Simulation summary

Within r2SCAN, quasi-harmonic to first order, NbCo (space group Pm-3m, no. 221) is found to have an αV/3 at room temperature (r2SCAN) of 6.1 10⁻⁶/K, a linear thermal expansivity α averaged from 300 K to 1000 K using the r2SCAN meta-GGA of 6.4 10⁻⁶/K, a r2SCAN Grüneisen parameter γ at room temperature of 1.33 and a r2SCAN thermal pressure coefficient at room temperature of 3.56 MPa/K.
Within r2SCAN, quasi-harmonic to first order, chalcopyrite MgSiAs2 is found to have an αV/3 at room temperature (r2SCAN) of 5.0 10⁻⁶/K, a linear thermal expansivity α averaged from 300 K to 1000 K using the r2SCAN meta-GGA of 5.8 10⁻⁶/K, a r2SCAN Grüneisen parameter γ at room temperature of 0.61, a r2SCAN thermal pressure coefficient at room temperature of 0.95 MPa/K, a linear thermal expansion coefficient along the a axis at room temperature (r2SCAN) of 8.9 10⁻⁶/K and an αb (300 K, r2SCAN) of 8.9 10⁻⁶/K.